Computed values

With r²SCAN, we obtain for hexagonal ZrMnSi (P-62m) a Bader partial charge averaged over Zr sites of 1.43 e, a Bader partial charge averaged over Mn sites of 0.11 e and a Bader partial charge averaged over Si sites of -1.54 e. Calculations on tetragonal Ni<sub>2</sub>PdGa (P4/mmm) with r²SCAN yield a Bader partial charge averaged over Ni sites of -0.01 e, a Bader partial charge averaged over Pd sites of -0.53 e and a Bader partial charge averaged over Ga sites of 0.56 e.